{"compound": "NaAgCaF4", "space_group": "No. 74", "method": "r2SCAN", "atomic volume [Å3/atom]": 15.8}
{"compound": "Tl5Br4I", "space_group": "No. 12", "method": "r2SCAN", "ΔEf [eV/atom]": -1.02}
{"compound": "KCoTiS3", "space_group": "No. 11", "method": "r2SCAN shifted to the HSE06 gap", "real part of the refractive index for E ∥ b at 589 nm": 2.73, "index of refraction at 589 nm along a principal axis tilted 49° from a": 3.40, "n (λ = 589 nm, E at 26° to c)": 2.66}
{"compound": "NbVPt8", "space_group": "No. 65", "method": "PET-OMat-S (machine-learned potential)", "remark": "without LO-TO splitting", "maximum zone-center phonon frequency (no LO-TO splitting) [cm⁻¹]": 251}
{"compound": "SrTi4N6", "space_group": "Cmcm", "method": "r2SCAN", "E above hull [meV/atom]": 59, "E_coh [eV/atom]": 6.09, "density [g cm⁻³]": 4.98}
{"compound": "magnesium carbodiimide (MgCN2)", "space_group": "No. 166", "method": "PBEsol", "electron effective mass [m0]": 0.95}
{"compound": "Ga4BN2As3", "space_group": "R3m", "method": "PBEsol", "theoretical band gap Eg [eV]": 0.00}
{"compound": "glassy Te0.77As0.23", "method": "r2SCAN+rVV10", "remark": "a learned potential made the glass", "density [g cm⁻³]": 5.53}